First-principles data

Compound & Symmetry & Case & Theory & Result \\
\hline
K2P & R-3m, No. 166 & - & HSE06 & calculated VBM–CBM gap 0.69 eV \\
RbKCa2P2 & P4mm & on the lattice of RbKCa2As2 & PBEsol & lowest Γ-point phonon frequency excluding acoustic modes (imaginary reported as negative) 41.95 1/cm \\